Calculated properties

Formula; Symmetry; Theory; Elastic stiffness constant C11 [GPa]; Elastic stiffness constant C12 [GPa]; Elastic stiffness constant C13 [GPa]; Elastic stiffness constant C22 [GPa]; Elastic stiffness constant C23 [GPa]; Elastic stiffness constant C33 [GPa]
Sc4Pd3Zn2; C2/m; r2SCAN; 102; 66.4; 80.9; 141; 82.7; 161